Computed values

compound  space group  system  method  lattice thermal conductivity along the a axis [W m⁻¹ K⁻¹]  b-axis lattice thermal conductivity [W m⁻¹ K⁻¹]  κ_L along c [W m⁻¹ K⁻¹]
SrGaAlS4  P4/nbm  at 600 K  r2SCAN meta-GGA  1.1  1.1  3.5